formula	space group	system	functional	remark	result
Cu2HgSiTe2S2	C2	S on Te's site, in the growth that favours it most	r²SCAN with HSE06 band edges	-	formation energy with Fermi level in mid gap 0.30 eV
CoPt2	I4/mmm	-	MS-B86bl	doubtful: it includes the strain energy of another functional's geometry	formation energy -0.17 eV/atom
C14H15FeNO2	P21	-	r²SCAN+rVV10	-	electron mass (along b) 4.1 m_e; electron mass (at 2° from c) 8.3 m_e
magnesium orthogermanate	Fd-3m, No. 227	electron transport	HSE06 + spin-orbit coupling	-	Seebeck coefficient at 300 K (doping 1e+18 per cm³) -357 μV/K; Seebeck coefficient at 300 K (doping 1e+19 per cm³) -171 μV/K; Seebeck coefficient at 300 K (doping 1e+20 per cm³) -49 μV/K